* Si0.46875Ge0.53125/Si0.28125Ge0.71875 interface, strained to Si0.25Ge0.75 (001): HSE06 with spin–orbit coupling conduction-band offset (Si0.28125Ge0.71875 minus Si0.46875Ge0.53125) 0.197 eV, valence-band offset (Si0.46875Ge0.53125 minus Si0.28125Ge0.71875) -0.117 eV, calculated energy gap of Si0.46875Ge0.53125 0.836 eV, calculated energy gap of Si0.28125Ge0.71875 0.917 eV
* In0.3125Al0.6875N/Al0.75Ga0.25N interface, strained to GaN (0001): HSE06 with spin–orbit coupling conduction-band offset (Al0.75Ga0.25N minus In0.3125Al0.6875N) 1.16 eV, calculated energy gap of Al0.75Ga0.25N 4.54 eV
* In0.6875Ga0.3125As/InAs0.1875P0.8125 on InP(001): HSE06 with spin–orbit coupling conduction-band offset (InAs0.1875P0.8125 minus In0.6875Ga0.3125As) 0.322 eV, valence-band offset (In0.6875Ga0.3125As minus InAs0.1875P0.8125) 0.367 eV, calculated energy gap of In0.6875Ga0.3125As 0.477 eV, calculated energy gap of InAs0.1875P0.8125 1.166 eV
* In0.1875Al0.8125As0.8125P0.1875/GaAs on GaAs(001): HSE06 with spin–orbit coupling conduction-band offset (GaAs minus In0.1875Al0.8125As0.8125P0.1875) -0.117 eV, valence-band offset (In0.1875Al0.8125As0.8125P0.1875 minus GaAs) -0.478 eV, calculated energy gap of In0.1875Al0.8125As0.8125P0.1875 1.899 eV, calculated energy gap of GaAs 1.304 eV
* In0.4375Ga0.5625Sb/In0.125Al0.875As0.375Sb0.625 interface, strained to In0.125Al0.875Sb (001): HSE06 with spin–orbit coupling conduction-band offset (In0.125Al0.875As0.375Sb0.625 minus In0.4375Ga0.5625Sb) 0.437 eV, valence-band offset (In0.4375Ga0.5625Sb minus In0.125Al0.875As0.375Sb0.625) 0.500 eV, calculated energy gap of In0.4375Ga0.5625Sb 0.279 eV, calculated energy gap of In0.125Al0.875As0.375Sb0.625 1.22 eV
* GaAs/In0.3125Al0.6875As0.25P0.75 on GaAs(001): HSE06 with spin–orbit coupling conduction-band offset (In0.3125Al0.6875As0.25P0.75 minus GaAs) 0.084 eV, valence-band offset (GaAs minus In0.3125Al0.6875As0.25P0.75) 0.669 eV, calculated energy gap of GaAs 1.304 eV, calculated energy gap of In0.3125Al0.6875As0.25P0.75 2.057 eV
* Si0.46875Ge0.53125/Si0.71875Ge0.28125 interface, strained to Si0.75Ge0.25 (001): HSE06 with spin–orbit coupling conduction-band offset (Si0.71875Ge0.28125 minus Si0.46875Ge0.53125) -0.118 eV, valence-band offset (Si0.46875Ge0.53125 minus Si0.71875Ge0.28125) 0.255 eV, calculated energy gap of Si0.46875Ge0.53125 0.879 eV, calculated energy gap of Si0.71875Ge0.28125 1.02 eV
* Al0.0625Ga0.9375P/GaP0.75Sb0.25 interface, strained to Al0.0625Ga0.9375P (001): HSE06 with spin–orbit coupling conduction-band offset (GaP0.75Sb0.25 minus Al0.0625Ga0.9375P) -0.161 eV, valence-band offset (Al0.0625Ga0.9375P minus GaP0.75Sb0.25) -0.810 eV, calculated energy gap of Al0.0625Ga0.9375P 2.23 eV, calculated energy gap of GaP0.75Sb0.25 1.26 eV